Q: What does DFT (r2SCAN) give for ScZrRuCu (space group F-43m)?
A: The distance to the convex hull is 56 meV atom⁻¹, the atomization energy per atom is 5.42 eV atom⁻¹, the electronic DOS g(EF) is 0.60 per eV per atom, the band-structure Sommerfeld coefficient γ_band is 5.64 mJ/(mol K²) and the crystallographic density Dx is 7.35 g cm⁻³.

Task: estimate the DFT (r2SCAN) result for Ac₂CuRuO₆ (space group I4/m).
Answer: distance to the convex hull 0.0 meV atom⁻¹, atomization energy per atom 5.82 eV atom⁻¹, electronic DOS g(EF) 0.18 per eV per atom, band-structure Sommerfeld coefficient γ_band 4.2 mJ/(mol K²), crystallographic density Dx 9.18 g cm⁻³ and heat of formation with spin-orbit effects included -2.386 eV atom⁻¹

Task: estimate the DFT (r2SCAN) result for Lu₂Co₂Pb (space group Cmmm).
Answer: distance to the convex hull 24 meV atom⁻¹, atomization energy per atom 4.53 eV atom⁻¹, electronic DOS g(EF) 0.26 per eV per atom, band-structure Sommerfeld coefficient γ_band 3.00 mJ/(mol K²), crystallographic density Dx 11.11 g cm⁻³ and heat of formation with spin-orbit effects included -0.357 eV atom⁻¹

Task: estimate the DFT (r2SCAN) result for MoCr₂Ge (space group Ama2).
Answer: distance to the convex hull 78 meV atom⁻¹, atomization energy per atom 4.12 eV atom⁻¹, electronic DOS g(EF) 0.59 per eV per atom, band-structure Sommerfeld coefficient γ_band 5.60 mJ/(mol K²) and crystallographic density Dx 8.35 g cm⁻³

Task: estimate the DFT (r2SCAN) result for Co₄Ni₄Pt₅ (space group I4/m).
Answer: distance to the convex hull 46 meV atom⁻¹, atomization energy per atom 5.15 eV atom⁻¹, electronic DOS g(EF) 0.66 per eV per atom, band-structure Sommerfeld coefficient γ_band 20.3 mJ/(mol K²), crystallographic density Dx 14.53 g cm⁻³ and heat of formation with spin-orbit effects included -0.075 eV atom⁻¹

Q: What does DFT (r2SCAN) give for Sc6CoZn3 (space group P21/m)?
A: The distance to the convex hull is 53 meV atom⁻¹, the atomization energy per atom is 3.61 eV atom⁻¹, the electronic DOS g(EF) is 0.62 per eV per atom, the band-structure Sommerfeld coefficient γ_band is 14.5 mJ/(mol K²) and the crystallographic density Dx is 4.58 g cm⁻³.

Q: What does DFT (r2SCAN) give for Fe5Ir7 (space group Cmmm)?
A: The distance to the convex hull is 112 meV atom⁻¹, the atomization energy per atom is 6.16 eV atom⁻¹, the electronic DOS g(EF) is 0.71 per eV per atom, the band-structure Sommerfeld coefficient γ_band is 20.0 mJ/(mol K²), the crystallographic density Dx is 16.78 g cm⁻³ and the heat of formation with spin-orbit effects included is -0.061 eV atom⁻¹.

Task: estimate the DFT (r2SCAN) result for Ba₃Ru₂O₉ (space group R-3c).
Answer: distance to the convex hull 0.0 meV atom⁻¹, atomization energy per atom 5.20 eV atom⁻¹, electronic DOS g(EF) 0.48 per eV per atom, band-structure Sommerfeld coefficient γ_band 15.8 mJ/(mol K²) and crystallographic density Dx 6.26 g cm⁻³

Q: What does DFT (r2SCAN) give for TiTa (space group P4/mmm)?
A: The distance to the convex hull is 79 meV atom⁻¹, the atomization energy per atom is 6.25 eV atom⁻¹, the electronic DOS g(EF) is 1.43 per eV per atom, the band-structure Sommerfeld coefficient γ_band is 6.74 mJ/(mol K²), the crystallographic density Dx is 10.74 g cm⁻³ and the heat of formation with spin-orbit effects included is 0.069 eV atom⁻¹.

Task: estimate the DFT (r2SCAN) result for VMo₂Cr (space group F-43m).
Answer: distance to the convex hull 103 meV atom⁻¹, atomization energy per atom 4.85 eV atom⁻¹, electronic DOS g(EF) 0.52 per eV per atom, band-structure Sommerfeld coefficient γ_band 4.84 mJ/(mol K²) and crystallographic density Dx 8.59 g cm⁻³

Q: What does r2SCAN+rVV10 give for Sn₅Se₅S (space group C2/m)?
A: The distance to the convex hull is 74 meV atom⁻¹, the atomization energy per atom is 3.49 eV atom⁻¹, the electronic DOS g(EF) is 0.38 per eV per atom, the band-structure Sommerfeld coefficient γ_band is 9.8 mJ/(mol K²), the crystallographic density Dx is 5.82 g cm⁻³ and the heat of formation with spin-orbit effects included is -0.397 eV atom⁻¹.

Q: What does DFT (r2SCAN) give for Mg₂ZrFe₉ (space group R-3m)?
A: The distance to the convex hull is 127 meV atom⁻¹, the atomization energy per atom is 4.19 eV atom⁻¹, the electronic DOS g(EF) is 0.62 per eV per atom, the band-structure Sommerfeld coefficient γ_band is 17.6 mJ/(mol K²) and the crystallographic density Dx is 6.31 g cm⁻³.

Task: estimate the DFT (r2SCAN) result for Nb₈Pt (space group I4/mmm).
Answer: distance to the convex hull 16 meV atom⁻¹, atomization energy per atom 6.56 eV atom⁻¹, electronic DOS g(EF) 0.78 per eV per atom, band-structure Sommerfeld coefficient γ_band 16.65 mJ/(mol K²), crystallographic density Dx 9.81 g cm⁻³ and heat of formation with spin-orbit effects included -0.209 eV atom⁻¹

Q: What does DFT (r2SCAN) give for LiAc₂PdO₆ (space group P2₁/c)?
A: The distance to the convex hull is 0.0 meV atom⁻¹, the atomization energy per atom is 5.36 eV atom⁻¹, the electronic DOS g(EF) is 0.64 per eV per atom, the band-structure Sommerfeld coefficient γ_band is 15.0 mJ/(mol K²), the crystallographic density Dx is 8.76 g cm⁻³ and the heat of formation with spin-orbit effects included is -2.383 eV atom⁻¹.

Q: What does DFT (r2SCAN) give for Ca₂MgAu₇ (space group P-4m2)?
A: The distance to the convex hull is 66 meV atom⁻¹, the atomization energy per atom is 3.55 eV atom⁻¹, the electronic DOS g(EF) is 0.35 per eV per atom, the band-structure Sommerfeld coefficient γ_band is 8.3 mJ/(mol K²), the crystallographic density Dx is 11.61 g cm⁻³ and the heat of formation with spin-orbit effects included is -0.568 eV atom⁻¹.

Task: estimate the DFT (r2SCAN) result for NbW₂MoB₄ (space group Amm2).
Answer: distance to the convex hull 6 meV atom⁻¹, atomization energy per atom 7.14 eV atom⁻¹, electronic DOS g(EF) 0.34 per eV per atom, band-structure Sommerfeld coefficient γ_band 6.32 mJ/(mol K²), crystallographic density Dx 11.78 g cm⁻³ and heat of formation with spin-orbit effects included -0.527 eV atom⁻¹

Q: What does DFT (r2SCAN) give for La5Ga2Ge5 (space group C2/m)?
A: The distance to the convex hull is 50 meV atom⁻¹, the atomization energy per atom is 4.58 eV atom⁻¹, the electronic DOS g(EF) is 0.46 per eV per atom, the band-structure Sommerfeld coefficient γ_band is 13.1 mJ/(mol K²) and the crystallographic density Dx is 6.49 g cm⁻³.

Q: What does DFT (r2SCAN) give for BaPd6As4 (space group P-6m2)?
A: The distance to the convex hull is 104 meV atom⁻¹, the atomization energy per atom is 3.98 eV atom⁻¹, the electronic DOS g(EF) is 0.57 per eV per atom, the band-structure Sommerfeld coefficient γ_band is 14.9 mJ/(mol K²) and the crystallographic density Dx is 9.17 g cm⁻³.

Q: What does r2SCAN+rVV10 give for ZnIn₅Se₈ (space group F-43m)?
A: The distance to the convex hull is 45 meV atom⁻¹, the atomization energy per atom is 3.27 eV atom⁻¹, the electronic DOS g(EF) is 0.20 per eV per atom, the band-structure Sommerfeld coefficient γ_band is 6.6 mJ/(mol K²) and the crystallographic density Dx is 5.84 g cm⁻³.

Task: estimate the r2SCAN+U result for Gd₂ZnFeO₆ (space group R-3).
Answer: distance to the convex hull 80 meV atom⁻¹, electronic DOS g(EF) 0.14 per eV per atom, band-structure Sommerfeld coefficient γ_band 3.3 mJ/(mol K²) and crystallographic density Dx 7.78 g cm⁻³

Q: What does DFT (r2SCAN) give for HfTiNi₄Al₂ (space group P-6m2)?
A: The distance to the convex hull is 35 meV atom⁻¹, the atomization energy per atom is 5.21 eV atom⁻¹, the electronic DOS g(EF) is 0.65 per eV per atom, the band-structure Sommerfeld coefficient γ_band is 12.16 mJ/(mol K²), the crystallographic density Dx is 7.85 g cm⁻³ and the heat of formation with spin-orbit effects included is -0.611 eV atom⁻¹.

Task: estimate the DFT (r2SCAN) result for MnAgAuZn (space group F-43m).
Answer: distance to the convex hull 45 meV atom⁻¹, atomization energy per atom 2.91 eV atom⁻¹, electronic DOS g(EF) 0.35 per eV per atom, band-structure Sommerfeld coefficient γ_band 3.32 mJ/(mol K²), crystallographic density Dx 11.07 g cm⁻³ and heat of formation with spin-orbit effects included -0.174 eV atom⁻¹

Q: What does DFT (r2SCAN) give for BaCuSi₃ (space group I4mm)?
A: The distance to the convex hull is 75 meV atom⁻¹, the atomization energy per atom is 4.24 eV atom⁻¹, the electronic DOS g(EF) is 0.19 per eV per atom, the band-structure Sommerfeld coefficient γ_band is 2.25 mJ/(mol K²) and the crystallographic density Dx is 4.89 g cm⁻³.

Task: estimate the DFT (r2SCAN) result for Ti₄MoPd₃ (space group P4/mmm).
Answer: distance to the convex hull 55 meV atom⁻¹, atomization energy per atom 5.02 eV atom⁻¹, electronic DOS g(EF) 0.94 per eV per atom, band-structure Sommerfeld coefficient γ_band 17.60 mJ/(mol K²) and crystallographic density Dx 8.00 g cm⁻³